* K2ThSnS4 (space group P2/m, No. 10): r2SCAN+rVV10 mean net atomic charge of K from Bader analysis 0.81 e, mean net atomic charge of Th from Bader analysis 2.34 e, mean net atomic charge of Sn from Bader analysis 1.08 e, mean net atomic charge of S from Bader analysis -1.26 e
* Y5Rh4Ir (space group P4/mmm), (001) surface, ending in half a plane of Rh over Y, Rh, Y and Ir: r²SCAN work function Φ 3.60 eV
* CuCrTe4 (space group C2/m, No. 12): r2SCAN+rVV10 maximum spin moment within an atomic sphere 3.06 Bohr magnetons
* Sc2MgPt (space group P4/mmm): r²SCAN mean net atomic charge of Sc from Bader analysis 1.40 e, mean net atomic charge of Pt from Bader analysis -2.57 e